Computed values

* SrPr2Al2O7 [I4/mmm]: r2SCAN+rVV10 density 6.30 g/cm^3, energy above the convex hull of competing phases -3 meV/atom
* LaCoIr [Imma], at 5 GPa: DFT-LDA density of states N(E) averaged over approximately E<sub>F</sub> ± 0.2 eV 0.994 states/eV per atom